1. SrCaS2 in R-3m: HSE06 hybrid DFT calculated bandgap 3.38 eV
2. vacancy-ordered double perovskite Cs2SnI6, conduction-band electrons: HSE06 with spin–orbit coupling S (300 K, doping 1e+18 cm⁻³) -324 μV K⁻¹, S (300 K, doping 1e+19 cm⁻³) -145 μV K⁻¹, S (300 K, doping 1e+20 cm⁻³) -42 μV K⁻¹
3. Cu4 Hf1 Sc1 in P4/mmm: r2SCAN meta-GGA magnitude of the Hf quadrupole coupling constant 469 MHz, highest NQR transition frequency for Hf 100 MHz
4. hexagonal Ta2AlC(0001)/orthorhombic AlGaN2(010) [wurtzite (10-10)] interface, coincidence cell 4: r²SCAN+rVV10 (remark: this method failed a lab check: work of separation) separation work 3.18 J/m²
5. Mg2 S1 Te1 in P3m1, V_Te: r²SCAN+rVV10 with HSE06 band edges (remark: further charges may be stable) E_ZPL (electron capture, initial charge +1) 1.41 eV, Franck-Condon shift dFC for capture of an electron by a center of charge +1 0.81 eV, mean phonon energy Eph for capture of an electron by the +1 charge state 27 meV, HR factor S, lower limit (e⁻ capture, charge state +1) 29.9, classical barrier for nonradiative electron capture in the +1 charge state 0.11 eV, emission peak energy for radiative electron capture in charge state +1 0.60 eV
6. I4 K2 Pb1 in C2/m: PBE0 cell volume per atom 45.2 Å³ per atom
7. trigonal MgAl2C2(10-11) deposited on cubic cadmium telluride (100): r²SCAN+rVV10 with HSE06 band edges valence band discontinuity ΔEv (positive if higher in MgAl2C2) 0.333 eV, conduction band discontinuity ΔEc (positive if higher in MgAl2C2) 1.57 eV
8. Al2 Pt1 W1 in P4/mmm: GGA-PBEsol softest optical mode frequency at q = 0 (negative if unstable) 87.59 1/cm
9. La3 Np1 Rb3 Se8 in R-3m: HSE06 hybrid DFT calculated lowest direct bandgap 2.53 eV
10. Hf4ON in I41md: r2SCAN meta-GGA ε′(633 nm) 3.0, absorptive part ε2 of the complex permittivity for 633 nm light 13
11. C12H18BrNO3 in P2_1: r²SCAN+rVV10 mean C Bader volume 8.2 Å³, mean H Bader volume 6.5 Å³, mean O Bader volume 16.2 Å³, mean N Bader volume 11.0 Å³, mean Br Bader volume 38.3 Å³
12. Bi1 Ni1 O6 Pa1 in P312: r²SCAN+U m*_DOS (electrons) 2.2 m₀, effective density of states in the conduction band at 300 K 8.1e+19 cm⁻³, splitting between the lowest CB and the next like-spin CB 0.48 eV, hole effective mass mp* 7.0 m₀, mh* (DOS) 14 m₀, valence band effective density of states Nv at 300 K 1.3e+21 cm⁻³
13. Au1 H1 S1 in Aem2: r²SCAN with spin–orbit coupling r2SCAN gap with SOC 1.68 eV
14. Ag2 Al1 Ga1 O4 in P-3m1, V_Ga: r²SCAN with HSE06 band edges (remark: further charges may be stable) number of singly occupied orbitals in the +1 charge state 0.00, number of singly occupied orbitals in the -2 charge state 1, number of singly occupied orbitals in the -3 charge state 0.00
15. Br6 Cs1 Tc1 Tl1 in C2: r²SCAN+rVV10 energy separation to the next valence band of the same spin 0.02 eV
16. Ga2 N1 P1 in Cm, V_Ga^{0} (site 1 of 4), 32 atoms per supercell, pure elements as reference: r²SCAN+D3(BJ) (remark: doubtful: it includes the strain energy of another functional's geometry) E_f 2.95 eV